Simulation summary

compound & space group & case & method & remark & result & observed \\
\hline
Ag2HgSe3SiTe & No. 8 & - & HSE06+SOC & - & σ/τ (undoped, 600 K) 0.0023 ×10¹⁸ per Ω m s; σ/τ (undoped, 900 K) 0.056 ×10¹⁸ per Ω m s & - \\
Cu2O5V & No. 2 & - & r²SCAN & - & formation energy -1.48 eV/atom & - \\
BaO12Ru3 & No. 161 & recoil-free γ-ray resonance absorption by ruthenium-99 & r²SCAN & - & δ(Ru) relative to metallic Ru 0.86 mm/s; eQV_zz(Ru) -0.79 mm/s; electric field gradient (EFG) V_zz at ruthenium nuclei -10.3 ×10²¹ V/m²; asymmetry parameter η of the Ru EFG tensor 0.47 & - \\
SeTe3W2 & No. 6 & calculated at 600 K & r²SCAN+rVV10 & metallic, and in good metals electrons carry most of the heat; the lattice part leaves out scattering by electrons, so may be too high & grain-interior phonon thermal conductivity parallel to a at 100 nm grain size 4.8 W m⁻¹ K⁻¹; lattice thermal conductivity along the b axis within a single 100 nm grain 3.4 W m⁻¹ K⁻¹; κ_L along c in a single 100 nm grain 0.24 W m⁻¹ K⁻¹ & - \\
Au3GeSr2 & No. 166 & - & HSE06 & - & lowest Γ-point phonon frequency excluding acoustic modes (imaginary reported as negative) 32.79 cm⁻¹ & - \\
A15 triniobium tin & No. 223 & substitutional cobalt impurity at the niobium site (Co_Nb), substitution level 1/24 & r²SCAN & - & ΔE_sub 0.67 eV & - \\
FO4PSn & No. 62 & - & r²SCAN & - & 2p orbital population per O atom (occupied states) 5.0; O 2p-band center vs. VBM (occupied states) -2.55 eV; 2p orbital population per F atom (occupied states) 5.6; F 2p-band center vs. VBM (occupied states) -4.00 eV & - \\
CuAu-ordered silver indium diselenide & - & - & HSE06 & - & calculated E_g 0.73 eV & AgInSe2 (I-42d): band gap 1.2 eV \\
Cl6Fr2InK & No. 225 & - & r²SCAN+rVV10 & - & mean atomic volume 32.4 Å3/atom & - \\
Sr2SeO5 & I4mm & - & r²SCAN & - & frequency of the strongest IR mode 493 cm⁻¹; infrared intensity I_IR of the strongest IR-active phonon 1265 km/mol; total IR intensity 3408 km/mol; highest longitudinal-optic (LO) polar mode frequency 881 cm⁻¹ & - \\
InLa2Si3Zn4 & No. 115 & - & r²SCAN & - & unsigned quadrupole coupling constant (QCC) of In 297 MHz; highest In NQR frequency 49.6 MHz & - \\
F11Hf2NaZn & No. 12 & - & r²SCAN & - & formation energy relative to the convex hull 0.0 meV per atom; energy of cohesion 5.32 eV/atom; density ρ 5.17 g cm⁻³; formation enthalpy with spin-orbit coupling -3.658 eV/atom & - \\
orthorhombic yttrium trifluoride & No. 62 & Au_i migration, triply positive & r²SCAN & - & migration barrier for 3D percolation 1.62 eV & - \\
BBaF5 & No. 4 & - & G0W0@r²SCAN, before the exciton & - & calculated G0W0 band gap without excitonic effects 12.22 eV & - \\
CrK2NiSe4 & No. 70 & - & r²SCAN+rVV10 & - & electric field gradient (EFG) V_zz at potassium nuclei 0.56 ×10²¹ V/m²; asymmetry parameter η of the K EFG tensor 0.75; unsigned quadrupole coupling constant (QCC) of K 0.819 MHz; highest K NQR frequency 0.446 MHz; electric field gradient (EFG) V_zz at nickel nuclei 1.51 ×10²¹ V/m²; asymmetry parameter η of the Ni EFG tensor 0.13 & - \\
SrZnO2 & Pnma & - & r²SCAN & - & dimensionless Fröhlich hole–LO-phonon coupling strength 5.5; electron Fröhlich coupling constant 1.6 & - \\
Ag3PS3 & P21/c & - & r²SCAN shifted to the HSE06 gap & - & principal refractive index at 589 nm (6° from a) 2.89; index of refraction at 589 nm almost perpendicular to the ab-plane 2.95; index of refraction along b at a wavelength of 589 nm 3.04 & - \\
Bi2SnTe4 & No. 63 & - & r²SCAN+rVV10 & - & avg. Bader charge (Bi) 0.80 e; avg. Bader charge (Sn) 0.74 e; avg. Bader charge (Te) -0.59 e & - \\
Ba2MgNRu & No. 123 & - & SevenNet-0 (machine-learned potential) & - & mean atomic volume 28.9 Å3/atom & - \\
AuCu2F6 & No. 15 & - & r²SCAN shifted to the HSE06 gap & - & static index of refraction (electronic only) 1.79; electronic dielectric constant 3.20; index of refraction at 589 nm 1.91; long-wavelength Δn 0.314; double refraction for 589 nm light 0.434; V-number 6.0 & - \\
CdCuFTe & No. 129 & - & GGA-PBEsol & - & formation energy -0.78 eV/atom & - \\
C14H16NiO2P2Se4 & No. 2 & - & HSE06 & - & calculated E_g 2.91 eV & - \\
In0.76Sn0.17Hf0.07O1.62 glass & - & - & r²SCAN+rVV10 & a learned potential made the glass & harmonic c_V at 500 K 0.407 J/g·K; harmonic c_V at 600 K 0.418 J/g·K & - \\
Ga4HfMn2 & No. 139 & - & r²SCAN & - & worst-axis ρ_0λ 22.9 ×10⁻¹⁶ Ω m² & - \\